Computed values

- Rb3La2AcSe6 (C2/m): r2SCAN+rVV10 energy spacing of the two uppermost valence bands 0.00 eV
- AgSb₅O₁₃ (Cmcm): r2SCAN energy spacing of the two uppermost valence bands 0.00 eV
- Tl3PbIn3Br8 (R-3m): r2SCAN+rVV10 energy spacing of the two uppermost valence bands 0.00 eV
- C₁₀H₁₄Br₂Ru (P1̄): r2SCAN+rVV10 energy spacing of the two uppermost valence bands 0.00 eV
- NaBiTeS (R3m): r2SCAN+rVV10 energy spacing of the two uppermost valence bands 0.02 eV
- K₂Ag₂SiS₄ (Fddd): r2SCAN energy spacing of the two uppermost valence bands 0.10 eV
- ZnBr2 (I41/acd): r2SCAN+rVV10 energy spacing of the two uppermost valence bands 0.00 eV
- CsAgZnSe2 (Cmme): r2SCAN+rVV10 energy spacing of the two uppermost valence bands 0.19 eV
- C₄H₈F₄O₂Te (C2/c): r2SCAN+rVV10 energy spacing of the two uppermost valence bands 0.53 eV
- C₇H₁₄N₄OS (P1̄): r2SCAN+rVV10 energy spacing of the two uppermost valence bands 0.05 eV
- SrMg₂O₃ (Immm): r2SCAN energy spacing of the two uppermost valence bands 0.20 eV
- ErTmW₂N₆ (C2/c): r2SCAN energy spacing of the two uppermost valence bands 0.16 eV
- BaSnF4 (Amm2): r2SCAN energy spacing of the two uppermost valence bands 2.79 eV
- CuRhSiS4 (Imma): r2SCAN energy spacing of the two uppermost valence bands 0.00 eV
- Tl₃MgCd₂F₉ (P3̄m1): r2SCAN energy spacing of the two uppermost valence bands 0.00 eV
- TlLa3O6 (Cmc21): r2SCAN energy spacing of the two uppermost valence bands 0.00 eV
- Tl6TaVS8 (P-43m): r2SCAN+rVV10 energy spacing of the two uppermost valence bands 0.00 eV
- CsPd2S3 (R-3m): r2SCAN+rVV10 energy spacing of the two uppermost valence bands 0.00 eV
- RbTlSnCl₄ (I4mm): r2SCAN+rVV10 energy spacing of the two uppermost valence bands 2.88 eV
- CdGaAsS (R3m): r2SCAN energy spacing of the two uppermost valence bands 0.00 eV
- X2-Er₂SiO₅ (C2/c): r2SCAN energy spacing of the two uppermost valence bands 0.08 eV
- C8H16CdCl4N6 (P-1): r2SCAN+rVV10 energy spacing of the two uppermost valence bands 0.00 eV
- SrLa₂O₄ (Fd3̄m): r2SCAN energy spacing of the two uppermost valence bands 0.00 eV
- Lu₂ZnS₄ (Pnma): r2SCAN energy spacing of the two uppermost valence bands 0.00 eV
- Cs₂CaTe₂ (Ibam): r2SCAN+rVV10 energy spacing of the two uppermost valence bands 0.25 eV
- Cs₂TlCd₂Br₇ (I4/mmm): r2SCAN+rVV10 energy spacing of the two uppermost valence bands 0.00 eV
- O1-NiO₂: r2SCAN+U+rVV10 energy spacing of the two uppermost valence bands 0.59 eV
- NbHTeSe (R3m): r2SCAN+rVV10 energy spacing of the two uppermost valence bands 0.25 eV
- cubic SrTiO₃ (Pm3̄m): r2SCAN energy spacing of the two uppermost valence bands 0.00 eV
- Sr₃Al₂O₆ (I4/mmm): r2SCAN energy spacing of the two uppermost valence bands 0.07 eV
- Cs₃Sm₂TbSe₆ (C2/m): r2SCAN+rVV10 energy spacing of the two uppermost valence bands 0.00 eV
- K2NaInI4 (P2/m): r2SCAN+rVV10 energy spacing of the two uppermost valence bands 1.29 eV